Computed values

Calculations on S2MoO9 [#65] with GGA-PBEsol yield a unit cell volume (24 atoms) of 272.2 Å³.